Formula, Space group, Functional, Result
NbTiCN, #123, MACE-MPA-0 (machine-learned potential), unit cell volume (Z = 1) 41.78 Å³
CoTi, #221, PBE, volume of the unit cell 26.61 Å³; number of formula units Z 1; volume per atom 13.31 Å³
MoGeSi, #107, PBE, unit cell volume (Z = 2) 86.82 Å³
InGaAg2Sr, #44, PBEsol, volume of the unit cell (10 atoms) 228.4 Å³
BiAlTe2, P-3m1, r2SCAN+rVV10, unit cell volume (Z = 2) 260.9 Å³; volume per atom 32.61 Å³
GaRhIrSc, #216, HSE06, conventional cell volume (16 atoms) 237.4 Å³
Sc2Te2Se, #2, r2SCAN+rVV10, unit cell volume 832.5 Å³; number of atoms in the cell 30; volume per atom 27.75 Å³
Sc2Cl3, C2/m, r2SCAN+rVV10, cell volume V 444.2 Å³; number of formula units Z 4